r²SCAN predicts that Cs3Cd2F7 (I4/mmm) has a cell volume V of 475.0 Å³, a number of formula units Z of 2 and a volume per atom of 19.79 Å³.
PET-MAD-S 1.6 (machine-learned potential) gives HfSiO4 (No. 12) a unit cell volume (24 atoms) of 288.0 Å³ and a volume per atom of 12.00 Å³.